First-principles data

When Mg2NiH6 (No. 225) is calculated with r2SCAN, the total spin moment per formula unit is 0.00 μB.
When Gd2SnS5 (No. 55) is calculated with r2SCAN, the total spin moment per formula unit is 0.00 μB.